DFT results

r2SCAN meta-GGA run on Zn₃Ga₂₄N₂₇H₂ (R3m) finished: unit-cell volume (hexagonal axes, 168 atoms) = 1885 Å³
r2SCAN meta-GGA run on Li3Ba3SbBi2 (P-62m) finished: cell volume V = 304.7 Å³, number of formula units Z = 1, volume per atom = 33.86 Å³
r2SCAN meta-GGA run on La₃Pt₄Zn₄ (Immm) finished: volume of the unit cell = 449.0 Å³, number of formula units Z = 2, volume per atom = 20.41 Å³
PBEsol+D3(BJ) run on InGeTe (R3̄m) finished: unit-cell volume (hexagonal axes) = 540.4 Å³, number of formula units Z = 6, volume per atom = 30.02 Å³
HSE06 hybrid DFT run on Sr2IrPt3In4 (P-4m2) finished: volume of the conventional unit cell = 230.1 Å³, number of atoms in the cell = 10
CHGNet 0.3.0 (machine-learned potential) run on CuFeOTe (P3m1) (remark: not the ground state) finished: unit-cell volume (Z = 1) = 74.12 Å³
GGA-PBEsol run on GeBiSbTe4 (I-4m2) finished: cell volume = 442.3 Å³, number of atoms in the cell = 14
r2SCAN+rVV10 run on silver lanthanum molybdate (I4̄) finished: volume of the conventional unit cell (24 atoms) = 328.2 Å³
r2SCAN+D4 run on monochlorosilane (P2₁/c) finished: volume of the unit cell (Z = 4) = 326.0 Å³
PET-OMAD-S+D3(BJ) (machine-learned potential) run on CdHfF₆ (Fm3̄m) finished: volume of the unit cell (32 atoms) = 590.4 Å³, volume per atom = 18.45 Å³
r2SCAN+rVV10 run on C₉H₉BN₆O₃ (P6₃/m) finished: volume of the unit cell (56 atoms) = 533.7 Å³, volume per atom = 9.530 Å³
HSE06 hybrid DFT run on MgScTa (I4mm) finished: unit cell volume (6 atoms) = 126.2 Å³